ZnYPO(11-20) surface in #166, film thickness 7.7 Å | DFT-PBEsol | surface ionization energy: 4.24 eV